DFT results

Compound	Space group	Functional	Minimum of the donor d character at the valence band edge and the acceptor d character at the conduction band edge [%]
manganotapiolite (Ta2MnO6)	-	r2SCAN+U	53
trigonal Mo2FeKO8	P-3m1	r2SCAN+U	4
monoclinic VCoNaSiO6	C2	r2SCAN+U	66